Simulation summary

formula & system & functional & remark & formation energy (against half a free O2 molecule) [eV] \\
\hline
ordered ferroelectric Hf$_{0.5}$Zr$_{0.5}$O$_{2}$ & neutral Vac$_\text{O}$ (on the site with bonds of Hf 2.12, Zr 2.15, Hf 2.24, Zr 2.26 Å), net charge 0 & CCSD(T) embedded in RPA+ & this method missed its lab check & 6.81 \\